formula & space group & method & remark & result \\
\hline
Au1 Cu4 Zn4 & I4/mmm & r²SCAN & - & quadrupole coupling size (Zn) 3.48 MHz; highest NQR line (Zn) 0.943 MHz \\
Cl6 Cs2 Li1 Ti1 & Immm & HSE06 & - & sizes of the largest moments within atomic spheres (Ti) 0.83 μB \\
C22H34Cu2I2O4S4 & C2/m & r2SCAN+rVV10 & - & elastic constant (C11) 21.6 GPa; elastic constant (C12) 7.6 GPa; elastic constant (C13) 5.1 GPa; elastic constant (C22) 37.8 GPa; elastic constant (C23) 10.8 GPa; elastic constant (C33) 26.4 GPa \\
R-3m RbHoSe2(10-14) on R-3m RbTbSe2(10-14) & - & r2SCAN+rVV10 & - & work of separation 0.935 J/m²; shortest distance across 2.87 Å; interface dipole 0.0545 eV \\
glassy Sb24Te26S50 (at.%) & - & r2SCAN+rVV10 & a learned potential made the glass & static dielectric constant 30.1 \\
YScCTe & P63mc & HSE06 & - & density of states within about 0.2 eV of the Fermi level 0.106 states/eV per atom \\
Mn6 O11 Sr1 & Cmc21 & r2SCAN+U & - & elastic constant (C11) 332 GPa; elastic constant (C12) 141 GPa; elastic constant (C13) 95.3 GPa; elastic constant (C22) 269 GPa; elastic constant (C23) 122 GPa; elastic constant (C33) 240 GPa \\
Cs1 Hg1 Lu1 Te3 & Cmcm & r2SCAN+rVV10 & - & nearest neighbours (Hg–Te) 2.77 Å; nearest neighbours (Lu–Te) 3.06 Å; nearest neighbours (Cs–Te) 3.84 Å \\